Compound  Space group  Functional  Result
tetragonal Rh3PdPt4  I4/mmm  DFT (r2SCAN)  modulus of rigidity 96.0 GPa; Young's modulus (Y) 253 GPa; Poisson's coefficient ν 0.32; mass density 16.8 g/cm^3; bulk modulus −V(∂P/∂V) 228 GPa; universal anisotropy index A^U 0.36
Tl2Ge2S5  C2/c  DFT (r2SCAN)  E_f -0.49 eV/atom